Computed values

crystal, space group, method, mean atomic volume [Å^3/atom]
RbK2Y3Pt12, P-3m1, r²SCAN, 19